Simulation summary

At the DFT (r2SCAN) level, Dy2Ni2Sn (P4/mbm, No. 127) shows a plasma energy ħω_p of 4.04 eV, an rms Fermi velocity ⟨v_F²⟩^(1/2) of 4.75 ×10⁵ m/s, an electrical resistivity times electron MFP of 15.4 ×10⁻¹⁶ Ω m², a ħω_p,min of 3.31 eV, a maximum plasma energy ħω_p of 5.21 eV and a product of resistivity and electron mean free path along the most favourable axis of 10.3 ×10⁻¹⁶ Ω m².
According to DFT (r2SCAN), La6CoRuIn2 (Fm-3m, No. 225) has a plasma energy ħω_p of 3.47 eV, an rms Fermi velocity ⟨v_F²⟩^(1/2) of 3.88 ×10⁵ m/s and an electrical resistivity times electron MFP of 17.5 ×10⁻¹⁶ Ω m².
According to DFT (r2SCAN), Ni6RhZn (P4/mmm, No. 123) has a plasma energy ħω_p of 5.59 eV, an rms Fermi velocity ⟨v_F²⟩^(1/2) of 4.35 ×10⁵ m/s, an electrical resistivity times electron MFP of 8.72 ×10⁻¹⁶ Ω m², a ħω_p,min of 5.26 eV, a maximum plasma energy ħω_p of 5.75 eV and a product of resistivity and electron mean free path along the most favourable axis of 7.88 ×10⁻¹⁶ Ω m².
At the DFT (r2SCAN) level, TiIr (Cmcm, No. 63) shows a plasma energy ħω_p of 2.15 eV, an rms Fermi velocity ⟨v_F²⟩^(1/2) of 3.14 ×10⁵ m/s, an electrical resistivity times electron MFP of 34.9 ×10⁻¹⁶ Ω m², a ħω_p,min of 0.84 eV, a maximum plasma energy ħω_p of 2.85 eV and a product of resistivity and electron mean free path along the most favourable axis of 19.6 ×10⁻¹⁶ Ω m².
According to DFT (r2SCAN), Y2Pd12Ga7 (P-3, No. 147) has a plasma energy ħω_p of 3.36 eV, an rms Fermi velocity ⟨v_F²⟩^(1/2) of 4.06 ×10⁵ m/s, an electrical resistivity times electron MFP of 20.3 ×10⁻¹⁶ Ω m², a ħω_p,min of 3.32 eV, a maximum plasma energy ħω_p of 3.42 eV and a product of resistivity and electron mean free path along the most favourable axis of 18.9 ×10⁻¹⁶ Ω m².
At the DFT (r2SCAN) level, Y8Ru3Au2 (Cmmm, No. 65) shows a plasma energy ħω_p of 2.89 eV, an rms Fermi velocity ⟨v_F²⟩^(1/2) of 3.50 ×10⁵ m/s, an electrical resistivity times electron MFP of 22.1 ×10⁻¹⁶ Ω m², a ħω_p,min of 2.67 eV, a maximum plasma energy ħω_p of 3.11 eV and a product of resistivity and electron mean free path along the most favourable axis of 21.0 ×10⁻¹⁶ Ω m².
According to DFT (r2SCAN), Rh2PdSn (I4/mmm, No. 139) has a plasma energy ħω_p of 4.73 eV, an rms Fermi velocity ⟨v_F²⟩^(1/2) of 3.27 ×10⁵ m/s, an electrical resistivity times electron MFP of 8.80 ×10⁻¹⁶ Ω m², a ħω_p,min of 4.28 eV, a maximum plasma energy ħω_p of 5.53 eV and a product of resistivity and electron mean free path along the most favourable axis of 7.32 ×10⁻¹⁶ Ω m².
At the DFT (r2SCAN) level, MgHf2Rh2 (P4/mbm) shows a plasma energy ħω_p of 3.80 eV, an rms Fermi velocity ⟨v_F²⟩^(1/2) of 4.27 ×10⁵ m/s, an electrical resistivity times electron MFP of 15.6 ×10⁻¹⁶ Ω m², a ħω_p,min of 3.01 eV, a maximum plasma energy ħω_p of 4.14 eV and a product of resistivity and electron mean free path along the most favourable axis of 13.5 ×10⁻¹⁶ Ω m².